DFT (r2SCAN) run on Ag4Zn4In [I4/mmm, no. 139] finished: product of resistivity and electron mean free path along the least favourable axis = 10.4 ×10⁻¹⁶ Ω m²